First-principles data

compound; space group; functional; remark; result
Fe5Ni2; R-3m, rhombohedral; DFT (r2SCAN); -; "volume of the conventional unit cell (hexagonal axes) 241.3 Å³; number of formula units Z 3"
RbYIn2Cl6; R3, rhombohedral; DFT (r2SCAN); doubtful: it relaxed to a cell whose proportions differ from the given one's by over 8%; "volume of the conventional unit cell (hexagonal axes) 1015 Å³; number of formula units Z 3; volume per atom 33.83 Å³"
Y2ScFe6Os3B6; R-3m, rhombohedral; DFT (r2SCAN); -; "volume of the conventional unit cell (hexagonal axes) 1296 Å³; number of formula units Z 6"
TiMoRu6; P-6m2, hexagonal; DFT-PBEsol; -; "volume of the conventional unit cell 110.2 Å³; number of formula units Z 1"